DFT (PBEsol) gives Sr3Hf3Sb2P4 [P-1] a lowest optical phonon frequency at Γ (imaginary shown as negative) of 72.52 cm-1.
hybrid DFT (HSE06) predicts that RaPu(PO₄)₂ [C2/c, no. 15] has a theoretical E_g of 3.26 eV.
r²SCAN with HSE06 band edges predicts that a film of ZrCr₂ on ZnO(101̄0) (remark: this method failed its lab check) has an electron Schottky barrier of -0.39 eV and a hole Schottky barrier of 2.89 eV.
DFT (PBEsol) gives NbRuCu [I4mm, no. 107] a lowest optical phonon frequency at Γ (imaginary shown as negative) of 170.1 cm-1.
MACE-MPA-0 (machine-learned potential) predicts that RbCu3O2 [P-3m1] (remark: without LO-TO splitting) has a highest phonon wavenumber at q = 0 (without LO–TO splitting) of 576 cm-1.
DFT (r2SCAN) gives InGa₃Sn₃ [R3̄, no. 148] a N(E_F) of 0.42 per eV per atom.
DFT (r2SCAN) predicts that LaCrAl₁₁ [C2/m, no. 12] has a largest magnetic moment from the spin density integrated over an atomic sphere of 2.47 Bohr magnetons.
DFT (r2SCAN) predicts that Cs2Am3O6 [C2/m] has a DOS at E_F with SOC of 0.26 per eV per atom.
hybrid DFT (HSE06) predicts that interstitial F in monoclinic ZrO2 [P21/c] (remark: the host may rearrange around F_i(0); F_i can rearrange into a lower defect) has a net spin magnetic moment m_s at defect charge 0 of 1 Bohr magnetons.
HSE06+SOC predicts that BiCu₂AlSe₄ [I4̄2m, no. 121] has an intrinsic thermopower at 300 K with a scattering rate proportional to the density of states of -2 μV/K, an intrinsic thermopower at 600 K with a scattering rate proportional to the density of states of -95 μV/K and an intrinsic thermopower at 900 K with a scattering rate proportional to the density of states of -97 μV/K.
DFT (r2SCAN) gives Mn₃Co₂Ge₅ [C2, no. 5] a V/N of 14.2 Å³/atom.
DFT (r2SCAN) predicts that Gd6IrO12 [R-3] has an AFM ordering temperature (T_N) of 34 K, a mean-field transition temperature T_MF of 57 K, a Curie–Weiss temperature of -29 K, a magnon band width of 23 meV, a spin-wave velocity v_sw (maximum) of 1.1 km s⁻¹ and a lowest spin-wave speed c_min of 0.66 km s⁻¹.
r²SCAN+U predicts that U2O5 [C2/c] has an average Bader volume of U of 15.9 Å³ and an average Bader volume of O of 16.2 Å³.
WC gives Zr6CuP2 [P-62m] (remark: doubtful: it includes the strain energy of another functional's geometry) a formation energy per atom of -0.78 eV atom⁻¹.
DFT (r2SCAN) gives Y₃Pt₄In₇ [C2/m, no. 12] an average Y Bader charge of 1.77 e, an average Pt Bader charge of -1.66 e and an average In Bader charge of 0.19 e.
r²SCAN with HSE06 band edges predicts that a substitutional Ni impurity at the Cu site in orthorhombic BaCu₂Se₂ (Wyck. 4c, x/a = 0.08, y/b = 0.25, z/c = 0.46) has a photoluminescence linewidth at 300 K for recombination of a valence-band hole with the defect in charge state -1 of 0.23 eV.
r²SCAN+rVV10 gives KLi2AcCl6 [R3] an energy above the convex hull of 80 meV/atom, a cohesive energy of the solid of 4.02 eV atom⁻¹, a ρ of 3.48 g cm⁻³ and a formation energy with SOC of -2.432 eV atom⁻¹.
M06-2X predicts that ordered Sr₀.₅Ca₀.₅O [P3̄m1, no. 164] (ordered, space group P3̄m1, 25% unlike pairs) has a theoretical E_g of 7.21 eV.
r²SCAN+rVV10 gives Tl₂CuI₂Cl₂ [I4/mmm, no. 139] a DOS at E_F with SOC of 0.26 per eV per atom.
r²SCAN+U predicts that CoIn₂O₄ [Fd3̄m, no. 227] has a net spin moment of 0.00 μB per atom.
r²SCAN+SOC predicts that valence-band holes in Li₃(TeO₃)(OH) [P2₁/m, no. 11] has a 600 K Seebeck coefficient when doped to 1e+18 carriers per cubic centimeter of 742 μV/K, a 600 K Seebeck coefficient when doped to 1e+19 carriers per cubic centimeter of 544 μV/K, a 600 K Seebeck coefficient when doped to 1e+20 carriers per cubic centimeter of 347 μV/K and a 600 K Seebeck coefficient when doped to 1e+21 carriers per cubic centimeter of 161 μV/K.
DFT (r2SCAN) predicts that Cs2LiTlF6 [Fm-3m] has a n(F 2p) per atom summed over filled states of 5.7 and a F 2p-band center vs. VBM (occupied states) of -0.87 eV.
r²SCAN+rVV10 gives La₀.₅₉Ta₀.₃₁Zr₀.₀₅Te₀.₀₅O₁.₈₆ glass (remark: a learned potential made the glass) a vibrational specific heat (harmonic, T = 100 K) of 0.155 J g⁻¹ K⁻¹, a vibrational specific heat (harmonic, T = 150 K) of 0.218 J g⁻¹ K⁻¹, a vibrational specific heat (harmonic, T = 200 K) of 0.263 J g⁻¹ K⁻¹, a vibrational specific heat (harmonic, T = 250 K) of 0.296 J g⁻¹ K⁻¹, a vibrational specific heat (harmonic, T = 300 K) of 0.319 J g⁻¹ K⁻¹ and a vibrational specific heat (harmonic, T = 400 K) of 0.348 J g⁻¹ K⁻¹.
DFT (r2SCAN) predicts that rhombohedral LaGaO₃ has an electron Fröhlich coupling constant of 1.87, an E_b (electron polaron) of 124 meV, a polaron mass for electrons of 0.70 m_0, a Fröhlich electron-phonon coupling parameter for holes of 3.50, a hole-polaron binding energy E_b of 239 meV and an averaged LO-phonon energy E_LO of 65 meV.